Simulation summary

We ran DFT-PBEsol on AuPbBi [F$\bar{4}$3m, #216] and found that its unit-cell volume is 333.8 Å³ and its number of formula units Z is 4. When TiSTe [P$\bar{3}$m1, #164] is calculated with PBE+D3(BJ), the unit-cell volume is 133.6 Å³, the number of formula units Z is 2 and the volume per atom is 22.27 Å³. When LaCo$_{2}$ [I4$_{1}$/amd, #141] is calculated with DFT (r2SCAN), the unit-cell volume is 233.6 Å³ and the number of atoms in the cell is 12. When In5GaNP4As [R3] is calculated with LC-ωPBE, the unit-cell volume (hexagonal axes, Z = 3) is 794.6 Å³. We ran rVV10 on β-magnesium chloride [P$\bar{3}$m1, #164] and found that its unit-cell volume (Z = 1) is 67.00 Å³. We ran r2SCAN+rVV10 on NiAgCu$_{2}$Al$_{6}$ [P3m1, #156] and found that its unit-cell volume is 148.8 Å³ and its number of atoms in the cell is 10. When CaCuP [P6$_{3}$/mmc, #194] is calculated with DFT (r2SCAN), the unit-cell volume (6 atoms) is 109.9 Å³. We ran DFT-PBE on LuAlO3 [P63/mmc] and found that its unit-cell volume is 116.5 Å³, its number of atoms in the cell is 10 and its volume per atom is 11.65 Å³. When Mo$_{2}$WSnS$_{8}$ [Amm2, #38] is calculated with rVV10, the unit-cell volume (Z = 4) is 965.4 Å³. When LaFClI [R3m, #160] is calculated with PBEsol+D3(BJ), the unit-cell volume (hexagonal axes) is 307.3 Å³ and the number of atoms in the cell is 12. When Bi$_{2}$FeGaO$_{6}$ [R3, #146] is calculated with hybrid DFT (HSE06), the unit-cell volume (hexagonal axes, 30 atoms) is 373.2 Å³. When Fe2PtAl3 [P4/mmm] is calculated with DFT-PBEsol, the unit-cell volume is 73.80 Å³ and the number of atoms in the cell is 6. We ran DFT-PBEsol on ordered Hf$_{0.5}$Zr$_{0.5}$SiO$_{4}$ [C222, #21] and found that its unit-cell volume (24 atoms) is 273.0 Å³ and its volume per atom is 11.38 Å³. We ran DFT (r2SCAN) on YAl$_{3}$O$_{6}$ [R3, #146] and found that its unit-cell volume (hexagonal axes) is 287.5 Å³ and its number of atoms in the cell is 30. We ran r2SCAN+U on Ti$_{2}$GeO$_{3}$ [Amm2, #38] and found that its unit-cell volume is 1892 Å³ and its number of formula units Z is 24. When thallium gallium telluride [I4/mcm, #140] is calculated with BLYP, the unit-cell volume is 588.3 Å³ and the number of formula units Z is 4. We ran PET-MAD-S 1.6 (machine-learned potential) on InBNAs [R3m] and found that its unit-cell volume (hexagonal axes, Z = 3) is 178.2 Å³. We ran DFT (r2SCAN) on SiGe [C2/m, #12] and found that its unit-cell volume is 341.6 Å³ and its number of formula units Z is 8. We ran rVV10 on Nb$_{2}$WS$_{4}$Se$_{2}$ [Cm, #8] and found that its unit-cell volume (18 atoms) is 367.8 Å³. When double perovskite BYNO is calculated with DFT (LDA), the unit-cell volume (40 atoms) is 580.9 Å³. When Zn2CdO3 [Cmc21] is calculated with DFT (r2SCAN), the unit-cell volume (Z = 4) is 317.0 Å³. We ran DFT (LDA) on SnHgS$_{2}$ [P$\bar{6}$m2, #187] and found that its unit-cell volume is 224.2 Å³, its number of formula units Z is 2 and its volume per atom is 28.03 Å³. We ran DFT (r2SCAN) on Ac$_{3}$CuSnO$_{7}$ [P6$_{3}$, #173] and found that its unit-cell volume (Z = 2) is 391.2 Å³ and its volume per atom is 16.30 Å³. When BaSrZr$_{2}$O$_{6}$ [Amm2, #38] is calculated with DFT-PBEsol, the unit-cell volume is 287.8 Å³, the number of formula units Z is 2 and the volume per atom is 14.39 Å³.